compound  symmetry  case  method  remark  result
amorphous Sb38Ge23S39  -  -  r2SCAN+rVV10  a learned potential made the glass  vibrational entropy at 300 K 4.57 k_B per atom; zero-point energy 30.3 meV/atom
Sc6CuSn2  P-62m  -  r2SCAN  -  energy above hull 27 meV/atom; cohesive energy 4.33 eV/atom; states at Fermi level 0.63 per eV per atom; unenhanced Sommerfeld coefficient 13.50 mJ/(mol K²); density 4.69 g/cm³; formation energy with spin-orbit coupling -0.490 eV/atom
Ni₂BiS  Pmma, #51  -  PBEsol+DMFT  -  electronic heat capacity coefficient γ 8.064 mJ/(mol K²)
TaMoCo₅Pt  Amm2, #38  -  PBEsol+DMFT  -  electronic heat capacity coefficient γ 34.912 mJ/(mol K²)
HfZrCB  P4/mmm, #123  -  r2SCAN  -  lowest optical phonon at the zone centre (negative if imaginary) 169.9 cm⁻¹; mean linear thermal expansion coefficient at 300 K 6.141 10⁻⁶/K; thermal expansion coefficient across the c axis at 300 K 5.870 10⁻⁶/K; thermal expansion coefficient along the c axis at 300 K 6.683 10⁻⁶/K; mean Grüneisen parameter at 300 K 1.538; heat capacity at constant pressure at 300 K 79.44 J/(mol K)
Ca₂TeF₂  I4/mmm, #139  -  r2SCAN  -  isochoric heat capacity (50 K) 29.5 J/(mol K); isochoric heat capacity (100 K) 68.0 J/(mol K); isochoric heat capacity (200 K) 103.5 J/(mol K); isochoric heat capacity (298 K) 114.0 J/(mol K); isochoric heat capacity (600 K) 122.0 J/(mol K); isochoric heat capacity (1000 K) 123.5 J/(mol K)
Ag2CuPO4  P1  -  r2SCAN  -  vibrational entropy (50 K) 34.4 J/(mol K); vibrational entropy (100 K) 84.8 J/(mol K); vibrational entropy (200 K) 161.6 J/(mol K); vibrational entropy (298 K) 217.6 J/(mol K); vibrational entropy (600 K) 335.2 J/(mol K); vibrational entropy (1000 K) 430.4 J/(mol K)
Y3CuSe6  P-1  +1% uniaxial strain along [001]  PBEsol+DMFT  -  electronic heat capacity coefficient γ 2.91 mJ/(mol K²)
Y₄CoGa  C2/c, #15  -  r2SCAN  -  energy above hull 69 meV/atom; cohesive energy 4.26 eV/atom; states at Fermi level 0.65 per eV per atom; unenhanced Sommerfeld coefficient 9.12 mJ/(mol K²); density 5.13 g/cm³
marcasite-type RuN₂  -  -  PBEsol+DMFT  -  electronic heat capacity coefficient γ 3.324 mJ/(mol K²)
RbSmGaH7  P-1  -  PET-OMat, harmonic, on a structure that the potential relaxed and DFT didn't  -  ratio of the lowest phonon gap's upper edge to its lower (1 if there is no gap) by a learned potential 1.06; zero-point energy by a learned potential 126.4 meV per atom; vibrational entropy at 298 K by a learned potential 200 J/(mol K)
Sc₅Re₂C₇  Cmmm, #65  -  r2SCAN  -  energy above hull 0.0 meV/atom; cohesive energy 6.93 eV/atom; states at Fermi level 0.18 per eV per atom; unenhanced Sommerfeld coefficient 5.9 mJ/(mol K²); density 6.63 g/cm³; formation energy with spin-orbit coupling -0.603 eV/atom